VASP (PBEsol) gives CuGaS₂–CuAlS₂ alloy (39% CuAlS₂) doped with P to 10^19 cm⁻³ and grown at 950 °C at anion share 1 and copper share 1 a supersaturation expressed as a chemical potential difference of 0.513 eV.
Our DFT code (r²SCAN) predicts that zinc-doped CuGaS₂ with a dopant concentration of 10^20.4 cm⁻³, grown at 900 °C with anion and copper shares of 1 and 1 respectively has a supersaturation expressed as a chemical potential difference of -0.240 eV.
VASP (PBEsol) predicts that as-grown diamond (C) with 10^18.4 cm⁻³ Be doping (growth temperature 1700 °C) has a supersaturation expressed as a chemical potential difference of 2.89 eV.
VASP (PBEsol) gives CuGaS₂–CuAlS₂ alloy (40% CuAlS₂) doped with Zn to 10^16 cm⁻³ and grown at 950 °C at anion share 1 and copper share 1 a supersaturation expressed as a chemical potential difference of -1.31 eV.
VASP (PBEsol with hybrid band edges) gives MoTe₂ with a MoSe₂ content of 20% and titanium doping of 10^18.85 cm⁻³, for a growth temperature of 710 °C and an anion share of 0.8 a supersaturation expressed as a chemical potential difference of -0.0382 eV.
VASP (PBEsol with hybrid band edges) gives MgTe with 48% ZnTe, doped with 10^17.65 cm⁻³ Li, grown at 600 °C with anion share 1 a supersaturation expressed as a chemical potential difference of -0.362 eV.